First-principles data

## monoclinic VTe2 (space group C2/m)
r²SCAN+D4 results
unit cell volume (18 atoms): 471.1 Å³

## AcLiO₄Zr (space group P4/nmm)
r²SCAN results
unit cell volume: 201.0 Å³
number of formula units Z: 2

## YScTe6 (space group Amm2)
r²SCAN+rVV10 results
cell volume (16 atoms): 464.0 Å³
volume per atom: 29.00 Å³

## L12 Pt₃Pu
r²SCAN results
unit cell volume: 70.88 Å³
number of atoms in the cell: 4

## matsubaraite (O₂₂Si₄Sr₄Ti₅) (space group C2/m)
r²SCAN results
conventional cell volume: 851.2 Å³
number of atoms in the cell: 70

## Ti3O (space group Immm)
PBEsol results
unit cell volume (8 atoms): 106.0 Å³
volume per atom: 13.25 Å³

## STb (space group Fm3̄m)
r²SCAN results
unit cell volume (8 atoms): 169.8 Å³

## MgMnO₂Se₂Sr₂ (space group Cm)
r²SCAN results
cell volume (16 atoms): 344.2 Å³

## Al₇Cu₅Gd (space group Imm2)
r²SCAN results
unit cell volume (26 atoms): 381.4 Å³
volume per atom: 14.67 Å³

## Al₂GaY₆ (space group Immm)
r²SCAN results
volume of the conventional unit cell: 995.4 Å³
number of atoms in the cell: 36

## Co₇F₁₆Sr (space group P1)
r²SCAN+U results
unit cell volume: 293.3 Å³
number of atoms in the cell: 24

## MgO₄Sc₂ (space group R3m)
TM results
unit-cell volume (hexagonal axes): 257.3 Å³
number of formula units Z: 3

## GeNiPdSi (space group Pmn2₁)
PBE results
cell volume: 115.6 Å³
number of atoms in the cell: 8
volume per atom: 14.45 Å³

## Fe₅NaO₈ (space group P4₃32)
r²SCAN+U results
cell volume V: 604.2 Å³
number of atoms in the cell: 56
volume per atom: 10.79 Å³

## ordered Mg₀.₂₅Cd₀.₂₅Zn₀.₅Se (space group I4̄2m)
PET-OMAD-S (machine-learned potential) results
unit-cell volume: 394.5 Å³
number of atoms in the cell: 16

## Ag₂Pu (space group P6/mmm)
r²SCAN results
unit cell volume: 63.99 Å³
number of atoms in the cell: 3
volume per atom: 21.33 Å³